Computed values

Within r2SCAN+rVV10, C8H20N6S2 (space group Cc) is found to have a splitting of the top two valence bands of 0.00 eV.
Within r2SCAN, intermetallic TiMoAl2 (space group I4/mmm, no. 139) is found to have a net magnetization of 0.00 μB per atom.
Within r2SCAN, the silver aluminum fluoride Ag3AlF6 (space group C2/m, no. 12) is found to have a first-order pressure coefficient of the electronic gap of -26.9 meV/GPa, a calculated ∂Eg/∂(ln V) of 1.67 eV, a calculated derivative of the smallest direct gap with respect to ln V of 1.46 eV and a bulk modulus of elasticity of 62.4 GPa.
Within r2SCAN, SnKRbSi3As6 (space group C2/c, no. 15) is found to have a net magnetization of 0.00 μB per atom.
Within HSE06, a neutral F vacancy in SrCuF4 (space group I4/mcm) (24-atom cell) (remark: doubtful) is found to have a calculated widest gap in the density of states around EF of 1.733 eV.
reedmergnerite (NaSi3BO8) (for T = 600 K) was studied in r2SCAN, where its cubic anharmonic force as a percentage of the harmonic force at classical thermal displacements equals 18, its four-phonon scattering as a percentage of all scattering of heat-carrying phonons equals 26 and its coherence contribution to lattice thermal conductivity in percent equals 42.
the manganese titanium tin oxide MnTiSnO6 (space group P42nm, no. 102) was studied in r2SCAN+U (remark: without LO-TO splitting), where its highest optical phonon frequency at Γ equals 787 cm-1.
Within r2SCAN, Ti5Pt6Zn (space group Immm) is found to have a logarithmic volume derivative of the magnetic moment of 0.81 and a bulk modulus of elasticity of 206 GPa.
Within r2SCAN+rVV10 shifted to the HSE06 gap, the sodium lanthanum protactinium selenide Na2La2PaSe6 (space group C2/m, no. 12) is found to have a calculated onset energy in excess of the band gap Eg of 0.05 eV, a lowest photon energy with direct absorption coefficient α_dir ≥ 10 μm⁻¹ of 4.20 eV, an α_direct at λ = 589 nm of 0.89 per μm and a photovoltaic efficiency limit of a 0.5 μm film from direct optical transitions of 15.7 %.
KLuO2 (space group P63/mmc) (+6.75% shear strain between [1-100] and [11-20]) was studied in PBEsol, where its lowest zone-center optical phonon frequency (negative if imaginary) equals 40.09 cm-1.
the (001) LaSrPSe surface (space group P4/mmm, no. 123) was studied in r2SCAN, where its surface energy per unit area equals 0.51 J m-2.
PdY4Se2S (space group P2/m, no. 10) was studied in r2SCAN, where its reflectivity at 450 nm equals 31 %, its reflectivity at 550 nm equals 29 %, its reflectivity at 633 nm equals 34 % and its reflectivity at 650 nm equals 35 %.
Within r2SCAN with HSE06 band edges, Ga on Ti's site in TiO2(B) (space group C2/m) (site 4i at 0.19 0 0.78, in the growth that favours it most) (remark: further charges may be stable) is found to have a formation energy ΔEf with the Fermi level at the center of the bandgap of 0.78 eV.
Within r2SCAN+rVV10, C10H18O3 (space group P-1) is found to have an average C Bader charge of 0.22 e, an average H Bader charge of 0.08 e and an average O Bader charge of -1.23 e.
the (001) intermetallic EuCuIn4 surface (space group Cmcm, no. 63) (terminated by half a layer of In over In and EuCuIn) was studied in r2SCAN, where its workfunction equals 4.15 eV.
Within vdW-DF3-opt1, the (010) ordered CdS0.75Te0.25 surface (space group Cm, no. 8) (d_slab = 6.4 Å) is found to have a surface ionization potential (IP) of 5.95 eV.